Simulation summary

r2SCAN+rVV10 run on AsI₄Li (space group C2/c) finished: energy above the hull (EAH) = 26 meV per atom, cohesive energy = 2.31 eV/atom, ρ = 4.78 g cm⁻³, formation energy with SOC = -0.551 eV/atom
r2SCAN meta-GGA run on K2TiSi3O9 (space group R3) (remark: signs depend on the cell's orientation) finished: r11^el = -0.79 pm/V, r33^el = 0.34 pm/V, r41^el = 0.00 pm/V, r13^el = -0.22 pm/V, r51^el = -0.23 pm/V, r22^el = -0.08 pm/V
r2SCAN+U run on F₆MgNiPd (space group P4₂nm), at 300 K finished: third- to second-order force ratio F_3/F_2 in percent at classical thermal displacements = 22, percent 4-phonon contribution to τ⁻¹ of heat-carrying phonons = 9, off-diagonal contribution to lattice thermal conductivity in percent = 5
r2SCAN meta-GGA run on Hf6Co5Ni (space group Immm) finished: density of states at the Fermi level with spin-orbit coupling = 0.52 per eV per atom, E_coh with spin-orbit coupling = 5.72 eV/atom
DFT (PBEsol) run on BaCaSr₃Te₅ (space group Cm) finished: formation energy from the elements = -1.7 eV/atom
r2SCAN on a learned potential's paths run on CN₂Zn (space group I4̄2d), interstitial Zn (Znᵢ) diffusion, ion charge: 2, path: the easiest finished: E_mig = 0.09 eV
r2SCAN meta-GGA run on AuCa₅Pd₂ (space group I4/mcm) finished: g(E_F) = 0.61 per eV per atom
r2SCAN+U run on As₂HfMnO₈ (space group I4̄m2) finished: average Bader charge of Mn = 1.64 e, average Bader charge of Hf = 2.82 e, average Bader charge of As = 2.84 e, average Bader charge of O = -1.27 e
r2SCAN with spin–orbit coupling run on Sb₈Te₉ (space group R3̄m), free carriers (electrons) (remark: The undoped crystal's own electrons and holes change the coefficient by 10 μV/K or more up to 10¹⁹ per cm³ at 300 K, up to 10²⁰ at 600 K and up to 10²⁰ at 900 K, and the second set's often at heavier doping and lower temperature too. Those values, of which some even have their sign reversed, hang on the overlap, and on giving electrons and holes the same relaxation time. r2SCAN can close a real gap. HSE06 gives these bands no gap) finished: Seebeck coefficient at 300 K and a carrier concentration of 1e+18 cm⁻³ = 60 μV K⁻¹, Seebeck coefficient at 300 K and a carrier concentration of 1e+19 cm⁻³ = 30 μV K⁻¹, Seebeck coefficient at 300 K and a carrier concentration of 1e+20 cm⁻³ = -32 μV K⁻¹, Seebeck coefficient at 300 K and a carrier concentration of 1e+21 cm⁻³ = -42 μV K⁻¹
r2SCAN meta-GGA run on Ir₄Nb₅Zn (space group P4/mmm) finished: bulk modulus B_0 = 235 GPa
r2SCAN+U and HSE06 run on Mg2Co3O8 (space group P63mc) finished: maximum longitudinal piezoelectric coefficient e_33* = 0.24 C/m2, longitudinal d_max = 1.7 pC/N, largest shear component of the piezoelectric strain tensor = 4.2 pC/N, magnitude of the hydrostatic piezoelectric coefficient d_h = 0.3 pC/N, maximum longitudinal g coefficient = 21.7 mV m/N, highest electromechanical coupling constant K² (thickness mode) = 0.2 %
r2SCAN meta-GGA run on MgMoO₄ (space group F4̄3m) finished: bulk modulus B_0 = 57 GPa
r2SCAN meta-GGA run on BFe₆Ga₂(0001) surface (space group P6̄2m), top layer Fe₃Ga₂, then Fe₃B and, on the other side, top layer Fe₃B, then Fe₃Ga₂ finished: surface energy γ̄ (mean of top and bottom surfaces) = 2.22 J/m2, tensile surface stress averaged over both faces and all in-plane directions = 0.9 N/m
r2SCAN+U run on K3Ta2MoO9 (space group C2/m) finished: Mo-site μ_spin magnitude (incl. SOC) = 0.49 μB
r2SCAN shifted to the HSE06 gap run on BeHgSe₂ (space group I4̄2d) finished: n(E ⊥ c) at 589 nm = 3.21, index of refraction along c at a wavelength of 589 nm = 2.94
r2SCAN+rVV10 with HSE06 band edges run on Nb₃Ge (110)/Gd₂O₃ (110) Schottky contact (remark: this method failed a lab check: a barrier's change between two metals on one substrate; 4f levels left out) finished: electron barrier height = 1.28 eV, hole barrier height = 4.11 eV
optB88-vdW run on BNbSe (space group R3̄m), Vac_Se (q = 0), 24-atom cell finished: electronic DOS in a window of about ±0.4 eV centered on the Fermi energy = 0.266 states/eV per atom
r2SCAN with spin–orbit coupling run on BaF₆Sn₂ (space group C2/c) finished: valence-band spin splitting = 0.00 meV, valence-band spin-splitting coefficient α = 0.00 eV Å, conduction-electron spin splitting = 0.00 meV, spin-splitting coefficient α_CB = 0.00 eV Å
r2SCAN+rVV10 run on Ga₂Mg₂S₂Se₃ (space group P3̄m1), at 600 K finished: heat-carrier mean free path (median) = 25 nm, median group velocity of heat-carrying phonons = 2.3 km/s, median relaxation time τ of the heat carriers = 9.8 ps
r2SCAN meta-GGA run on Na5Eu4Si4O16F (space group I-4) finished: computed energy gap = 0.6 eV
r2SCAN meta-GGA run on La₃PtRh₂Sn₃ (space group P6̄2m) finished: bulk modulus B_0 = 101 GPa
DD-RSH-CAM with spin-orbit coupling run on PbBr4 (space group P21/c) finished: computed DD-RSH-CAM E_g(min. direct) − E_g(fundamental) = 0.00 eV
r2SCAN meta-GGA run on La2Ni2In (space group Cmmm) finished: ρ = 7.33 g cm⁻³, E_compound − E_competing phases = -12 meV per atom, cohesive energy = 4.37 eV/atom, DOS at the Fermi level = 0.65 per eV per atom
HSEsol run on Ca₄GeMn₄Sn₃ (space group I4mm) (remark: not the ground state; doubtful) finished: volume = 25 Å³ per atom
r2SCAN with the gap of HSE06, with independent particles run on GeRb₂S₃ (space group C2/m) finished: optical constant k of the film at 532 nm = 0.00, index of refraction of the film at 532 nm = 1.99
r2SCAN+rVV10 shifted to the HSE06 gap run on C₁₄H₂₂Cl₄N₄ (space group P1̄) finished: static refractive index n(0) = 1.71, ε_inf = 2.93, refractive index at a wavelength of 589 nm = 1.75, zero-frequency electronic birefringence Δn(0) = 0.217, 589 nm birefringence = 0.238, Abbe number (ν_d) = 30
r2SCAN meta-GGA run on Cu₂GaIr (space group P4/mmm) finished: lowest zone-center optical phonon frequency (negative if imaginary) = 133.8 1/cm
r2SCAN with spin–orbit coupling run on AgCu₂S₄Ta (space group P4̄2m), p-type conduction finished: highest power factor normalised by the relaxation time at 300 K with a Seebeck coefficient of magnitude no less than 100 microvolts per K = 10 ×10¹⁰ W/(m K² s)
r2SCAN meta-GGA run on Na₄O₅W (space group I4) finished: computed direct gap E_g,dir = 4.098 eV
r2SCAN meta-GGA run on Ag₈CuF₆ (space group P1̄) finished: net magnetization = 0.1 μ_B/atom
HSE06 hybrid DFT run on As₂BaMnO₈ (space group C2/m), Vac_As (q = 0), 36-atom cell (remark: not the ground state; doubtful) finished: average outward breathing displacement of the defect's nearest neighbours = -0.382 Å, maximum displacement of a host atom from its unrelaxed position = 1.716 Å
r2SCAN+rVV10 run on Cl₂Cs₂I₄Ta (space group C2/m) finished: magnitude of e²qQ/h at the Ta site = 431 MHz, maximum tantalum nuclear quadrupole resonance (NQR) frequency = 92.1 MHz, principal component of the electric field gradient at the iodine site = 33.5 ×10²¹ V/m², η_Q(I) = 0.27, magnitude of e²qQ/h at the I site = 557 MHz, maximum iodine nuclear quadrupole resonance (NQR) frequency = 165 MHz